K2TeS3 (Cc, #9)
functional: HSEsol
volume of the conventional unit cell (24 atoms): 734.2 Å³